Task: estimate the HSE06 result for Sn4Al4Sc3Y (Cm).
Answer: unit cell volume (Z = 2) 523.7 Å³

Q: What does EAM (force field) give for B2 AlPt (Pm-3m)?
A: The unit cell volume (Z = 1) is 30.84 Å³.